Simulation summary

Formula & Space group & Theory & Result \\
\hline
CuBa$_{2}$TeO$_{6}$ & I4/mmm & DFT-r2SCAN & unit cell volume (Z = 2) 272.6 Å³; volume per atom 13.63 Å³ \\
Pd$_{6}$SrSi$_{6}$ & Ibam & DFT-r2SCAN & volume of the conventional unit cell 814.3 Å³; number of formula units Z 4; volume per atom 15.66 Å³ \\
PbCuSeF & P4/nmm & DFT-r2SCAN & volume of the conventional unit cell (8 atoms) 147.3 Å³ \\
cubic lithium antimonide & - & r2SCAN+rVV10 & unit cell volume (Z = 4) 277.6 Å³ \\